Fe13Ni3 (Amm2) by r2SCAN => maximum ρλ over the transport axes 11.4 ×10⁻¹⁶ Ω m², spin polarization of the current 88 %
Ba2Ru2P2N (C2/m) by r2SCAN => maximum ρλ over the transport axes 62.4 ×10⁻¹⁶ Ω m²
La4ON3 (Cmmm) by r2SCAN => maximum ρλ over the transport axes 24.4 ×10⁻¹⁶ Ω m²
Zr5Co4Pt (P4/mmm) by r2SCAN => maximum ρλ over the transport axes 42.9 ×10⁻¹⁶ Ω m²
Ba2MgPt3Sb4 (P-4m2) by r²SCAN+rVV10 => maximum ρλ over the transport axes 58.4 ×10⁻¹⁶ Ω m²
ScHf4Fe5 (P4/mmm) by r2SCAN => maximum ρλ over the transport axes 30.1 ×10⁻¹⁶ Ω m²
La2Pd3Sn2 (C2/m) by r2SCAN => maximum ρλ over the transport axes 48.1 ×10⁻¹⁶ Ω m²
RhCuZn2 (P4/mmm) by r2SCAN => maximum ρλ over the transport axes 18.4 ×10⁻¹⁶ Ω m²
Ce3Pd5Si (Imma) by r2SCAN => maximum ρλ over the transport axes 38.4 ×10⁻¹⁶ Ω m², spin polarization of the current -36 %
Pd5In2Sb (I4/mmm) by r2SCAN => maximum ρλ over the transport axes 15.3 ×10⁻¹⁶ Ω m²
Ba2Pd2SbAs (P-6m2) by r²SCAN+rVV10 => maximum ρλ over the transport axes 184 ×10⁻¹⁶ Ω m²
Ca2ScHfAs4 (P2/m) by r2SCAN => maximum ρλ over the transport axes 54.5 ×10⁻¹⁶ Ω m²
Ca3YSn12 (P4/mmm) by r2SCAN => maximum ρλ over the transport axes 18.1 ×10⁻¹⁶ Ω m²
Ca2Ni3B6 (Cmmm) by r2SCAN => maximum ρλ over the transport axes 25.3 ×10⁻¹⁶ Ω m²
Fe5GeB2 (I4/mcm) by r2SCAN => maximum ρλ over the transport axes 15.9 ×10⁻¹⁶ Ω m², spin polarization of the current 41 %
CuGaAl4 (I41/amd) by r2SCAN => maximum ρλ over the transport axes 16.1 ×10⁻¹⁶ Ω m²